Simulation summary

Calculations on Ag6AuPd [P4/mmm, tetragonal] with DFT (PBEsol) yield a conventional cell volume (8 atoms) of 131.0 Å³ and a volume per atom of 16.37 Å³. With PBE0-1/3, we obtain for Cd2MgS2Se [Cm, monoclinic] a cell volume (12 atoms) of 305.1 Å³ and a volume per atom of 25.42 Å³.